First-principles data

Be<sub>3</sub>Mn<sub>4</sub>Si<sub>3</sub>O<sub>12</sub>Se [P-43n]
functional: TASK
remark: not the ground state
largest spin moment on one atom: 4.613 μB

Mo<sub>3</sub>Rh<sub>2</sub>Cu<sub>3</sub> [Amm2]
functional: PBEsol
lattice constant a: 4.258 Å
lattice constant b: 5.484 Å
lattice constant c: 9.307 Å
density: 10.46 g/cm³
mean distance to the nearest neighbour: 2.601 Å

Si-I, nickel-sulfur pair (Ni<sub>i</sub>–S<sub>Si</sub>)
functional: HSE06
remark: S_Si–Ni_i(-1) has rearranged away from the named sites
transition level above valence band (0/-1): 0.99 eV
transition level below conduction band (0/-1): 0.16 eV

Mg3PdCu [Cmcm]
functional: r2SCAN
volume: 16.8 Å³ per atom

Sc<sub>3</sub>Ir<sub>4</sub>Ga [R-3m]
functional: r2SCAN
mean Bader charge (Sc): 1.63 e
mean Bader charge (Ir): -1.37 e
mean Bader charge (Ga): 0.62 e

C10H11CoNO8 [P2_1, #4]
functional: r2SCAN+rVV10
magnetic moment: 0.00 μB per atom

K<sub>2</sub>SrPaTe<sub>4</sub> [P2/m]
functional: r2SCAN+rVV10
cohesive energy: 4.03 eV/atom
density: 5.00 g/cm³
formation energy with spin-orbit coupling: -1.439 eV/atom

Ba<sub>2</sub>ZnSb<sub>2</sub>(010) [Ibam]/CuInS<sub>2</sub>(101) [I-42d]
functional: r2SCAN+rVV10 with HSE06 band edges
valence offset (film less substrate): 0.643 eV
conduction offset (film less substrate): 0.0703 eV

Be2(AsO4)(OH)·2H2O [P21/c]
functional: r2SCAN+rVV10
electrons per atom (filled shells, H 1s): 0.4
band centre from the valence band top (filled shells, H 1s): -6.18 eV
electrons per atom (filled shells, As 4s): 0.5
band centre from the valence band top (filled shells, As 4s): -8.29 eV
electrons per atom (filled shells, As 4p): 1.2
band centre from the valence band top (filled shells, As 4p): -4.40 eV

TaW<sub>2</sub>MoB<sub>4</sub> [Pmm2]
functional: r2SCAN
states at Fermi level with spin-orbit coupling: 0.33 per eV per atom

wurtzite AlN [P6<sub>3</sub>mc], germanium-beryllium pair (Ge<sub>Al</sub>–Be<sub>Al</sub>)
functional: r2SCAN
binding energy (positive if they attract) (Be_Al(0) + Ge_Al(+1) → Be_Al–Ge_Al(+1)): 0.10 eV
binding energy (positive if they attract) (Be_Al(-1) + Ge_Al(+1) → Be_Al–Ge_Al(0)): 0.65 eV
binding energy (positive if they attract) (Be_Al(-1) + Ge_Al(-1) → Be_Al–Ge_Al(-2)): -0.21 eV

RbKTe [P4/nmm]
functional: PET-OMat-S (machine-learned potential)
lowest optical phonon at the zone centre (negative if imaginary): 34.48 cm⁻¹

TiCu<sub>2</sub>Al [P6<sub>3</sub>/mmc]
functional: PBEsol
density of states within about 0.2 eV of the Fermi level: 0.432 states/eV per atom
shear modulus (Hill average): 79.27 GPa
Young's modulus (Hill average): 201.0 GPa
elastic constant C11: 259.0 GPa
elastic constant C12: 103.0 GPa
elastic constant C13: 73.18 GPa

LiSr<sub>4</sub>Si<sub>4</sub>N<sub>8</sub>F [P4nc]
functional: r2SCAN
energy above hull: 0.0 meV/atom
cohesive energy: 5.32 eV/atom
density: 4.18 g/cm³

Na<sub>2</sub>SrThCl<sub>8</sub> [P2/m]
functional: r2SCAN+rVV10 shifted to the HSE06 gap
refractive index at long wavelengths: 1.66
electronic permittivity: 2.76
refractive index at 589 nm: 1.68
birefringence at long wavelengths: 0.032
birefringence at 589 nm: 0.035
Abbe number: 42

LiBaClF<sub>2</sub> [Cmcm]
functional: HSE06
calculated least direct gap: 7.73 eV
calculated band gap with spin-orbit coupling: 7.72 eV